Crystal & Symmetry & Case & Functional & Result \\
\hline
orthorhombic BaZn2Si2O7 & Cmcm & oxygen 1s core state & HSE06 & binding energy relative to the valence band maximum 527.49 eV \\
monoclinic InVO4 & C2/m & oxygen 1s core state, reference: IrO2, in space group 136 & r2SCAN & binding energy relative to the valence band maximum 528.15 eV; binding energy shift ΔE_B -1.85 eV; ΔBE (initial-state contribution) -2.82 eV; final-state contribution to the CLS 0.97 eV \\
tetragonal BaSeS2 & P-421m & barium 3d core state, reference: barium, in space group 229 & r2SCAN & binding energy relative to the valence band maximum 779.47 eV; binding energy shift ΔE_B -1.03 eV; ΔBE (initial-state contribution) -2.35 eV; final-state contribution to the CLS 1.32 eV \\
triclinic Hf3ZrO8 & P1 & hafnium 4f core state, reference: hafnium, in space group 194 & r2SCAN & binding energy relative to the valence band maximum 14.35 eV; binding energy shift ΔE_B 0.15 eV; ΔBE (initial-state contribution) -1.76 eV; final-state contribution to the CLS 1.91 eV \\
trigonal Ba2InRuO6 & P-3m1 & ruthenium 3d5/2 core state & HSE06 & binding energy relative to the valence band maximum 280.58 eV \\
monoclinic Sr2Ti3O8 & C2/m & titanium 2p core state, reference: titanium, in space group 194 & r2SCAN & binding energy relative to the valence band maximum 455.23 eV; binding energy shift ΔE_B 1.43 eV; ΔBE (initial-state contribution) -0.52 eV; final-state contribution to the CLS 1.95 eV \\
tetragonal SrZrO3 & P4/mbm & zirconium 3d5/2 core state & HSE06 & binding energy relative to the valence band maximum 177.51 eV \\
monoclinic RuO4 & C2/c & ruthenium 3d core state, reference: ruthenium, in space group 194 & r2SCAN & binding energy relative to the valence band maximum 284.20 eV; binding energy shift ΔE_B 4.20 eV; ΔBE (initial-state contribution) 1.92 eV; final-state contribution to the CLS 2.28 eV \\
monoclinic C16H12CoN2O6 & P21/c & oxygen 1s core state, reference: IrO2, in space group 136 & r2SCAN & binding energy relative to the valence band maximum 531.62 eV; binding energy shift ΔE_B 1.62 eV; ΔBE (initial-state contribution) -1.08 eV; final-state contribution to the CLS 2.70 eV \\
chalcopyrite CuInTe2 & - & copper 2p3/2 core state & HSE06 & binding energy relative to the valence band maximum 930.08 eV \\
X2-Y2SiO5 & - & oxygen 1s core state & HSE06 & binding energy relative to the valence band maximum 526.80 eV \\
tetragonal Pb2ZrTiO6 & I4mm & zirconium 3d5/2 core state & HSE06 & binding energy relative to the valence band maximum 178.29 eV \\